{"compound": "CuS2", "space_group": "Pnnm", "method": "r²SCAN", "plasma frequency ωp [eV]": 4.99, "square root of the mean-square Fermi velocity [×10⁵ m/s]": 6.10, "ρ0λ product [×10⁻¹⁶ Ω m²]": 12.3, "ħω_p,min [eV]": 4.42, "plasma frequency along the direction where it is highest [eV]": 5.67, "product of bulk resistivity and mean free path (ρ0λ) along the optimal axis [×10⁻¹⁶ Ω m²]": 9.78}
{"compound": "KCdI2Br", "space_group": "P2_1/m", "method": "r²SCAN+rVV10", "principal component of the electric field gradient at the bromine site [×10²¹ V/m²]": 22.0, "asymmetry parameter η of the Br EFG tensor": 0.14, "modulus of the bromine nuclear quadrupole coupling e²Qq/h [MHz]": 164, "max. NQR freq. (Br) [MHz]": 82.2}
{"compound": "BaAg2SiSe4", "space_group": "I222", "method": "SevenNet-0 (machine-learned potential)", "remark": "without LO-TO splitting", "highest phonon wavenumber at q = 0 (without LO–TO splitting) [cm-1]": 368}
{"compound": "alpha-ZrI2", "system": "Va_I center, 2e Wyckoff site, (x, y, z) = (0.1, 0.25, 0.11)", "method": "r²SCAN+rVV10 with HSE06 band edges", "number of unpaired electrons (q = 0)": 1}
{"compound": "Ga3N2As", "space_group": "P3m1", "method": "OFR2", "theoretical band gap Eg [eV]": 0.0}
{"compound": "C9H10AgNO2", "space_group": "P2_1", "method": "r²SCAN+rVV10 shifted to the HSE06 gap", "n(0)": 1.77, "clamped-ion dielectric permittivity ε(∞)": 3.14, "n at 589 nm": 1.81, "Δn (long-wavelength limit)": 0.122, "birefringence value (Δn) at λ = 589 nm": 0.136, "νd": 30}
{"compound": "Zn2In3Ga4", "space_group": "P-1", "method": "r²SCAN", "elastic stiffness constant C45 [GPa]": -0.1, "elastic stiffness constant C46 [GPa]": 0.1, "elastic stiffness constant C56 [GPa]": 7.7}
{"compound": "Ag2HgSnSe4", "space_group": "Pmn2_1", "system": "dilute Te solute", "method": "r²SCAN+rVV10", "remark": "it replaces Se", "ΔH_sol at saturation [eV]": 0.14, "ΔV on adding the solute [Å³ per solute atom]": 9.3}
{"compound": "Mg2Zn4S5Te", "space_group": "P3", "method": "PET-OMAD-S (machine-learned potential)", "formation energy per atom [eV/atom]": -0.9}
{"compound": "Zr2Ni7", "space_group": "C2/m", "system": "(100) surface, ISPIN = 1", "method": "r²SCAN", "E_surf [J m-2]": 2.4}
{"compound": "Gd(C2O4)Cl·3H2O", "space_group": "P2_1/c", "method": "r²SCAN+rVV10", "absolute difference between majority- and minority-spin VBM energies [eV]": 0.01, "opposite-spin CBM relative to the overall CBM [eV]": 0.03}
{"compound": "C2H12N6O6S2Zn", "space_group": "Fdd2", "system": "(100) surface, outermost layer H, subsurface N (out of NO), 2 H (out of H3N), CNS (out of CNSO), O (out of CNSO), O, H, HN (out of H3N), O (out of NO), H, ZnH2 and NO", "method": "r²SCAN+rVV10", "theoretical band gap at the surface [eV]": 4.64}